First-principles data

YSi2(10-11) [P6/mmm] deposited on SbI3(10-11) [R-3]; r2SCAN+rVV10; minimum atom–atom distance between film and substrate: 2.77 angstrom; interfacial dipole energy: -0.74 eV